With r²SCAN+rVV10, we obtain for ζ-C3Ta4 a density of 14.77 g/cm³, an energy above competing phases of -3 meV/atom, a cohesive energy of 8.81 eV/atom and a states at Fermi level of 0.20 per eV per atom.
With r²SCAN+rVV10, we obtain for Br6Cs2RbTl [#225] a density of 4.22 g/cm³, an energy above competing phases of 54 meV/atom and a cohesive energy of 2.82 eV/atom.
With r²SCAN, we obtain for RbV2Se2F [P4/mmm] a density of 4.60 g/cm³, an energy above competing phases of 23 meV/atom and a cohesive energy of 4.31 eV/atom.
With r²SCAN+rVV10, we obtain for Bi2Hf2IrRh [#115] a density of 13.71 g/cm³ and a cohesive energy of 6.03 eV/atom.